Simulation summary

[r2SCAN+rVV10] Lu3Se4 (space group R-3m): total spin moment = 0.00 μB per formula unit
[r²SCAN] SnGa2Pd2Mg (space group R3m): total spin moment = 0.00 μB per formula unit
[r²SCAN] SrGe3 (space group I4/mmm): total spin moment = 0.00 μB per formula unit
[r²SCAN] MnCoGa2 (space group P4/mmm): total spin moment = 2.58 μB per formula unit
[r2SCAN+rVV10] Sr2MnGaO5 (space group Ima2): total spin moment = 0.00 μB per formula unit
[HSE] CaBeC2O6 (space group C2221): total spin moment = 0.00 μB per formula unit
[r2SCAN+U] Fe4Al3CrO12 (space group R3): total spin moment = 0.00 μB per formula unit
[optB86b-vdW] Tm2SiI2 (space group R-3m) (remark: 4f moments left out): total spin moment = 0.00 μB per formula unit